## Sn2TeSe2S4 (space group C2)
r²SCAN+D3(BJ) results
theoretical bandgap: 0.78 eV

## Mg3TeSe2 (space group Cc), negative charge carriers (e⁻)
HSE06 + SOC results
maximum PF/τ at 300 K with a Seebeck coefficient of at least 100 μV/K in magnitude: 1.8 ×10¹⁰ W/(m K² s)
maximum PF/τ at 600 K with a Seebeck coefficient of at least 100 μV/K in magnitude: 5.1 ×10¹⁰ W/(m K² s)
maximum PF/τ at 900 K with a Seebeck coefficient of at least 100 μV/K in magnitude: 25 ×10¹⁰ W/(m K² s)

## ordered ZrPtGa0.5Al0.5 (space group P-6m2), +2.25% shear strain between [1-100] and [0001]
SG4 results
DOS near EF (about ±0.2 eV): 0.545 states/eV per atom
E(ε) − E(0): 1.065 meV/atom
shear component of the stress tensor: 0.969 GPa

## CaMn2P2 (space group P-3m1), +0.75% uniaxial strain along [0001]
HSE06 results
remark: doubtful
average volume per atom: 21.2 Å³/atom

## D022 TaAl3, -1% biaxial strain in the (100) plane
PBEsol results
lowest zone-centre optic mode frequency (negative when imaginary): 167.6 cm^-1

## CuScS2 (space group P3m1)
r2SCAN results
Cu-site Vzz: -1.78 ×10²¹ V/m²
EFG asymmetry parameter η at the Cu site: 0.00
absolute value of the nuclear quadrupole coupling constant of copper: 9.45 MHz
highest ν_NQR(Cu): 4.73 MHz
Sc-site Vzz: 0.56 ×10²¹ V/m²
EFG asymmetry parameter η at the Sc site: 0.00

## Cu2SiTe3 (space group Fdd2)
r2SCAN results
remark: doubtful
effective mass of electrons: 0.08 mₑ

## ordered YTe0.75Se0.25 (space group P-3m1)
r²SCAN+rVV10 results
net magnetic moment μ: 0.00 μB per atom

## film of cubic ScPd3(100) on hexagonal MnTe(10-12)
r²SCAN+rVV10 results
remark: this method failed a lab check: work of separation
work of separation W_sep: 2.19 J m⁻²

## HfSnBi (space group P4/nmm)
r²SCAN+rVV10 results
mean atoms-in-molecules (AIM) basin volume for Hf: 16.6 Å³
mean atoms-in-molecules (AIM) basin volume for Sn: 24.9 Å³
mean atoms-in-molecules (AIM) basin volume for Bi: 31.5 Å³

## Sc2O (space group P-3m1)
r2SCAN results
remark: metallic, and in good metals electrons carry most of the heat
electronic heat conductivity λe at 300 K by the Wiedemann–Franz–Lorenz law: 13 W m⁻¹ K⁻¹
Pugh's ratio B/G: 1.48
vl: 7.46 km s⁻¹
transverse acoustic velocity: 4.44 km s⁻¹
Debye-averaged speed of sound: 4.92 km s⁻¹
θ_Debye: 588 K
κ_min: 1.5 W m⁻¹ K⁻¹

## ordered Cs0.5Rb0.5ZnP (space group P-3m1)
PBEsol results
θD from the mean sound velocity: 276.1 K

## CuGaSiSe4 (space group I-4), (1 1 0) face, terminated by a half-occupied layer of SiSe2 over CuGaSe2, from the bulk band edges
r2SCAN results
valence band maximum below the vacuum level: 5.97 eV

## TaTe3 (space group P2_1/m)
r²SCAN+rVV10 results
layer exfoliation energy: 25.1 meV Å⁻²
energy of exfoliation: 78 meV/atom
monolayer density of states at the Fermi level: 0.17 per eV per atom
valence–conduction band overlap in the monolayer: 0.33 eV
monolayer work function: 4.64 eV

## Ca(OH)Cl (space group P6_3mc), F at the O position, in the growth that favours it most
r²SCAN with HSE06 band edges results
formation energy E_f of the defect with charge +1 for a Fermi level at the top of the valence band: -1.40 eV
formation energy E_f of the defect with charge 0 for a Fermi level at the top of the valence band: 3.25 eV
formation energy E_f of the defect with charge -1 for a Fermi level at the top of the valence band: 6.64 eV

## BaSr2V2O8 (space group R-3m)
r2SCAN results
m* of holes parallel to the (001) plane: 5.5 mₑ
hole mass parallel to the c-axis: 2.5 mₑ